Calculated properties

When CuCr2Se4 (#227) is calculated with r2SCAN+rVV10, the Se p character at EF is 64 %.